DFT results

Calculations on monoclinic KCrF3 with r²SCAN+U yield a magnetic moment of 0.00 μB/atom.
Calculations on weberite-type Na2NiCrF7 with r²SCAN+U yield a magnetic moment of 0.09 μB/atom.